formula  space group  method  remark  result
cubic germanium monotelluride  -  MACE-MPA-0 (machine-learned potential)  -  volume of the unit cell (Z = 4) 216.9 Å³
ZrSi2N4  P-3m1  r2SCAN  -  volume of the unit cell (7 atoms) 78.89 Å³
IrPtCoAl₃  P4mm, tetragonal  MACE-MPA-0 (machine-learned potential)  doubtful: it relaxed to a cell whose proportions differ from the given one's by over 8%  volume of the unit cell (6 atoms) 79.66 Å³
AgGaAl  F4̄3m, cubic  r2SCAN  -  volume of the unit cell 223.2 Å³; number of formula units Z 4
pyrite-type silicon dioxide  -  PBEsol  -  volume of the unit cell (12 atoms) 88.41 Å³; volume per atom 7.367 Å³
Hf₂Mo₃Si₄  P2₁/c, monoclinic  PBEsol  -  volume of the unit cell 273.3 Å³; number of atoms in the cell 18
Ti4Co7Ni  P2/m  HSE06  -  volume of the unit cell (12 atoms) 141.2 Å³
wurtzite CdS  P63mc  SevenNet-l3i5 (machine-learned potential)  -  volume of the unit cell 104.9 Å³; number of atoms in the cell 4
ordered Si₀.₅Ge₀.₃₇₅Sn₀.₁₂₅  Cm, monoclinic  GFN1-xTB (tight binding)  -  volume of the unit cell (16 atoms) 381.9 Å³; volume per atom 23.87 Å³
Rn  P6₃/mmc, hexagonal  r²SCAN+rVV10  -  volume of the unit cell (2 atoms) 125.2 Å³
TiGe  F4̄3m, cubic  MACE-MPA-0 (machine-learned potential)  -  volume of the unit cell 206.3 Å³; number of atoms in the cell 8; volume per atom 25.78 Å³
orthorhombic CoTe2  Pnnm  r2SCAN  -  volume of the unit cell (6 atoms) 134.2 Å³
ordered RuPdSb₀.₅As₀.₅  P4̄m2, tetragonal  PBEsol  -  volume of the unit cell 101.2 Å³; number of atoms in the cell 6; volume per atom 16.87 Å³
ordered CsPt₂Ge₁.₅Si₀.₅  Cmcm, orthorhombic  r2SCAN  -  volume of the unit cell 1048 Å³; number of atoms in the cell 40
CaPtAs  P6̄m2, hexagonal  r2SCAN  -  volume of the unit cell 63.99 Å³; number of atoms in the cell 3
elemental bismuth-V  -  PBE+D3(BJ)  -  volume of the unit cell 60.04 Å³; number of atoms in the cell 2
HgCo₂O₄  P2₁/m, monoclinic  r²SCAN+U  -  volume of the unit cell 159.3 Å³; number of formula units Z 2
Zn₄SeSTe₂  I4̄, tetragonal  PBEsol  -  volume of the unit cell 386.0 Å³; number of formula units Z 2
LaPtGa3  I4mm  r2SCAN  -  volume of the unit cell 200.6 Å³; number of atoms in the cell 10; volume per atom 20.06 Å³
TiSSe  P-3m1  PBE+D3(BJ)  -  volume of the unit cell (Z = 2) 118.8 Å³
NiPtGe₃  P3̄m1, trigonal  r2SCAN  -  volume of the unit cell (Z = 2) 161.6 Å³
ScCr2GeS6  R3  r2SCAN  -  volume of the unit cell (hexagonal axes) 556.5 Å³; number of atoms in the cell 30
Ti₂Al₄C₅  R3̄m, rhombohedral  r2SCAN  -  volume of the unit cell (hexagonal axes, Z = 3) 360.7 Å³
Cs2RbNi3H9  R-3m  PBEsol  -  volume of the unit cell (hexagonal axes) 562.5 Å³; number of atoms in the cell 45